Computed values

Q: What does r²SCAN give for CrGaSiO<sub>5</sub> (Pnma)?
A: The unit cell volume is 359.0 Å³, the number of atoms in the cell is 32 and the volume per atom is 11.22 Å³.

Q: What does MS2 give for CeS (Fm-3m)?
A: The unit cell volume (8 atoms) is 192.0 Å³.